Calculated properties

compound	theory	unit cell volume [Å³]	number of formula units Z	volume per atom [Å³]
monoclinic CaFeO3	r2SCAN+U	214.2	4	10.71